Calculated properties

V₂MoSe₆ in C2/m
functional: r²SCAN+rVV10
unit cell volume (Z = 2): 362.3 Å³

GaAl3AsP2Sb in Cm
functional: r²SCAN+D3(BJ)
unit-cell volume: 364.7 Å³
number of formula units Z: 2

Ge₃STe₂ in Cm
functional: HSE06
volume of the conventional unit cell (12 atoms): 305.6 Å³
volume per atom: 25.46 Å³

Lu₃CP in Cmcm
functional: r²SCAN+SOC
cell volume (20 atoms): 378.4 Å³

Ba2Ti5O9 in Pmm2
functional: r²SCAN+U
cell volume V: 198.9 Å³
number of atoms in the cell: 16
volume per atom: 12.43 Å³

MnCo₃ in Pmmm
functional: PBE
unit-cell volume (Z = 1): 42.88 Å³

NbNO in C2/m
functional: MACE-MPA-0 (machine-learned potential)
unit cell volume (24 atoms): 339.8 Å³
volume per atom: 14.16 Å³

TiZnMg₂ in P4/mmm
functional: SevenNet-l3i5 (machine-learned potential)
cell volume V: 73.13 Å³
number of atoms in the cell: 4
volume per atom: 18.28 Å³

Fe₈Al₃ in R3̄m
functional: PBEsol
unit-cell volume (hexagonal axes): 379.3 Å³
number of atoms in the cell: 33

Ag₂S in Fm3̄m
functional: PET-OMat-S+D3(BJ) (machine-learned potential)
volume of the conventional unit cell (12 atoms): 230.7 Å³

WSeTe in Pm
functional: PET-OMAD-S+D3(BJ) (machine-learned potential)
volume of the conventional unit cell (Z = 2): 127.2 Å³

TiO₂-II
functional: PET-OMat-S+D3(BJ) (machine-learned potential)
unit cell volume (Z = 4): 123.8 Å³

KLiHfS3 in Cmcm
functional: r²SCAN+rVV10
unit cell volume: 509.0 Å³
number of formula units Z: 4

Sr₂PtAuZn₂Si₄ in C222
functional: r2SCAN
unit cell volume: 375.7 Å³
number of atoms in the cell: 20

Fe₅Ga₂Si in C2/m
functional: r2SCAN
unit-cell volume (Z = 2): 197.6 Å³

Nb₄CN in Cmmm
functional: MS1
unit cell volume (Z = 2): 166.4 Å³